| crystal | space group | method | remark | result |
|---|---|---|---|---|
| orthorhombic Cs2HgSn3Se8 | #19 | B3LYP | it relaxed far from the starting structure | cell volume V 2353 Å³; number of formula units Z 4; volume per atom 42.01 Å³ |
| Gd2In2Se5S | Cm | r2SCAN+D3(BJ) | - | unit cell volume (20 atoms) 569.4 Å³ |
| tetragonal Mn4FePtNi4 | #99 | DFT (PBEsol) | - | unit cell volume 120.5 Å³; number of atoms in the cell 10; volume per atom 12.05 Å³ |
| GeInSbSe4 | I-4m2 | DFT (PBEsol) | - | volume of the unit cell (Z = 2) 347.3 Å³; volume per atom 24.81 Å³ |
| rhombohedral La2Ag4ZnAl | #166 | DFT (PBE) | - | cell volume V (hexagonal axes, 24 atoms) 548.2 Å³ |
| monoclinic Fr2Li3IBr4 | #8 | PET-MAD-S 1.6+D3(BJ) (machine-learned potential) | - | cell volume 656.9 Å³; number of atoms in the cell 20 |
| trigonal NiAuSn2 | #164 | DFT (PBEsol) | - | unit-cell volume (4 atoms) 77.59 Å³ |
| monoclinic Li2BaSrBi2 | #12 | DFT (r2SCAN) | - | unit cell volume 378.0 Å³; number of formula units Z 2 |
| triclinic Sb3AsS4Br3Cl | #1 | r2SCAN+rVV10 | - | volume of the unit cell (12 atoms) 316.4 Å³ |
| trigonal Au2In3 | #164 | MS-PBEl | - | volume of the unit cell (Z = 1) 114.4 Å³; volume per atom 22.88 Å³ |
| rhombohedral NbSTe | #160 | PBE+D3(BJ) | - | volume of the unit cell (hexagonal axes, 9 atoms) 195.2 Å³; volume per atom 21.68 Å³ |
| tetragonal Mg4VO5 | #139 | r2SCAN+U | - | conventional cell volume 189.8 Å³; number of formula units Z 2 |
| cubic Rb2LiLuBr6 | #225 | r2SCAN+rVV10 | - | unit cell volume 1248 Å³; number of formula units Z 4 |
| trigonal SrLaPt2P2 | #164 | rSCAN | - | unit-cell volume 130.0 Å³; number of formula units Z 1; volume per atom 21.66 Å³ |
| orthorhombic HfNb3Si4 | #47 | DFT (PBEsol) | - | cell volume (Z = 1) 126.4 Å³; volume per atom 15.79 Å³ |
| rutile-type OsO2 | - | MACE-MPA-0 (machine-learned potential) | - | unit cell volume 65.22 Å³; number of atoms in the cell 6 |
| cubic VCr2 | #227 | SevenNet-l3i5 (machine-learned potential) | - | unit-cell volume 296.7 Å³; number of formula units Z 8; volume per atom 12.36 Å³ |
| YNbO4 | I41/amd | DFT (r2SCAN) | - | cell volume (24 atoms) 349.7 Å³ |
| monoclinic HfTiN2Br2 | #11 | PBE+D3(BJ) | - | unit-cell volume 235.9 Å³; number of formula units Z 2 |
| Ge7S5SeTe | R3m | DFT (r2SCAN) | doubtful: it relaxed to a cell whose proportions differ from the given one's by over 8% | cell volume (hexagonal axes, 42 atoms) 950.2 Å³; volume per atom 22.62 Å³ |
| rhombohedral Na3Ni3PtO8 | #148 | r2SCAN+U | - | unit cell volume (hexagonal axes) 489.1 Å³; number of formula units Z 3 |
| tetragonal Sr4Sc4In3Ga | #107 | PET-MAD-S 1.6 (machine-learned potential) | - | cell volume 753.0 Å³; number of formula units Z 2; volume per atom 31.37 Å³ |
| LaYLu2O6 | R32 | DFT (PBE) | - | volume of the conventional unit cell (hexagonal axes, Z = 3) 432.7 Å³; volume per atom 14.42 Å³ |
| rhombohedral KBO2 | #167 | DFT (r2SCAN) | - | volume of the unit cell (hexagonal axes, Z = 18) 1020 Å³; volume per atom 14.16 Å³ |